- HfSnO<sub>4</sub> in I4<sub>1</sub>/a: MACE-MPA-0 (machine-learned potential) cell volume V (24 atoms) 279.2 Å³
- BeVMn in Ama2: GGA-PBEsol cell volume V (24 atoms) 249.7 Å³
- 6H-SiC in P63mc: r²SCAN cell volume V 123.9 Å³, number of atoms in the cell 12
- Ra2LaMoO6 in Fm-3m: r²SCAN+SOC cell volume V (40 atoms) 657.0 Å³, volume per atom 16.43 Å³
- Pr2Zr2O7 in Fd-3m: r²SCANh cell volume V 1241 Å³, number of atoms in the cell 88, volume per atom 14.10 Å³
- Cs<sub>3</sub>NiO<sub>2</sub>(O<sub>2</sub>)<sub>2</sub> in P-1: r²SCAN+U cell volume V 455.6 Å³, number of atoms in the cell 20, volume per atom 22.78 Å³
- WC-type zirconium monosulfide: HSE cell volume V (2 atoms) 35.13 Å³, volume per atom 17.56 Å³
- PuSn in Fm-3m: MS1 (remark: not the ground state) cell volume V (8 atoms) 237.9 Å³
- Mo<sub>8</sub>O<sub>21</sub> in Pc: r²SCAN+U cell volume V (58 atoms) 830.0 Å³
- Pt<sub>2</sub>Au in C2/c: GGA-PBEsol cell volume V (12 atoms) 187.8 Å³
- iron monoarsenide in P6<sub>3</sub>/mmc: GGA-PBEsol cell volume V 53.96 Å³, number of atoms in the cell 4
- alpha-elemental boron in R-3m: SOGGA cell volume V (hexagonal axes, 36 atoms) 256.7 Å³